{"compound": "La2FeIn8", "space_group": "P4/mmm", "method": "DFT (r2SCAN)", "largest spin magnetic moment in an atom-centered sphere [μB]": 2.72}
{"compound": "monoclinic C2H8Cl3MnN", "space_group": "P2_1/c, no. 14", "method": "r2SCAN+rVV10", "largest spin magnetic moment in an atom-centered sphere [μB]": 4.40, "stabilization energy of the best altermagnetic state over the best competing magnetic state [meV per magnetic atom]": -0.1}
{"compound": "monoclinic CeAc2NiO6", "space_group": "C2/m, no. 12", "method": "r2SCAN+U", "largest spin magnetic moment in an atom-centered sphere [μB]": 1.69}
{"compound": "FeNi2Ga3", "space_group": "P4/mmm", "method": "DFT (r2SCAN)", "largest spin magnetic moment in an atom-centered sphere [μB]": 2.58}